Calculated properties

| crystal | symmetry | method | result |
|---|---|---|---|
| Ga7AlP8 | F-43m, no. 216 | r2SCAN+rVV10 | unit cell volume 1288 Å³; number of formula units Z 4 |
| InGa5Al2As8 | C2 | r2SCAN+rVV10 | conventional cell volume 742.7 Å³; number of formula units Z 2; volume per atom 23.21 Å³ |
| wurtzite cadmium(II) sulfide | P63mc, no. 186 | DFT (LDA) | volume of the conventional unit cell 95.40 Å³; number of formula units Z 2 |
| Ba2N | R-3m | PET-MAD-S 1.6 (machine-learned potential) | unit-cell volume (hexagonal axes) 307.4 Å³; number of formula units Z 3 |
| NaLaMgSb2 | P3m1, no. 156 | DFT (r2SCAN) | unit cell volume 154.0 Å³; number of formula units Z 1; volume per atom 30.80 Å³ |
| iron thiochromite | P-3m1, no. 164 | DFT-PBE | unit-cell volume (14 atoms) 244.4 Å³; volume per atom 17.46 Å³ |
| Ta3W | R-3m, no. 166 | DFT (r2SCAN) | unit cell volume (hexagonal axes) 208.6 Å³; number of formula units Z 3 |
| rhodium aluminide | P4mm, no. 99 | PET-OMat-S (machine-learned potential) | cell volume 111.8 Å³; number of formula units Z 4 |
| LaSiI | P-3m1, no. 164 | DFT (r2SCAN) | unit cell volume (6 atoms) 190.1 Å³ |
| manganese silicide | Pm-3m, no. 221 | DFT (r2SCAN) | conventional cell volume (Z = 1) 21.16 Å³; volume per atom 10.58 Å³ |
| K3TmSb2 | Ia-3 | DFT (r2SCAN) | volume of the conventional unit cell (96 atoms) 3751 Å³ |
| K2PdSe2 | Immm, no. 71 | DFT (r2SCAN) | conventional cell volume (10 atoms) 270.7 Å³ |